First-principles data

According to r2SCAN+rVV10, a Pd₃B (010)/AlGaN₂ (010) [wurtzite (10-10)] stack, coincidence cell 4 (remark: this method failed a lab check: work of separation) has a W_sep of 2.28 J/m².
According to r2SCAN+rVV10 with HSE06 band edges, a film of Ta (110) on BeAl₂O₄ (100) has an electron injection barrier of 4.19 eV.
According to r2SCAN+rVV10, Fm-3m SnF3(110) on Ia-3 Lu2O3(110) has a W_sep of 1.19 J/m², a smallest cross-interface atomic separation of 1.99 Å and a dipole-induced potential shift at the interface of 2.71 eV.
At the r2SCAN with spin–orbit coupling level, conduction-band electrons in HfP₂S₆ in Fdd2 shows a maximum power factor per unit relaxation time (PF/τ) at 300 K of 9.2 ×10¹⁰ W/(m K² s), a maximum power factor per unit relaxation time (PF/τ) at 600 K of 12 ×10¹⁰ W/(m K² s) and a maximum power factor per unit relaxation time (PF/τ) at 900 K of 12 ×10¹⁰ W/(m K² s).